Y2PdGe [P2_1/m] | DFT (r2SCAN) | a-axis lattice constant 5.838 angstrom | unit-cell parameter b 4.310 angstrom | c-axis length 7.788 angstrom | density 6.439 g/cc | average nearest-neighbour interatomic distance 2.857 angstrom | β angle of the conventional unit cell 110.1 °